First-principles data

We ran DFT-PBEsol on a neutral vacancy on the strontium sublattice (site 3 of 4) in Sr6IrRh (space group Amm2) (24-atom cell, from the pure elements) and found that its formation energy is 1.41 eV.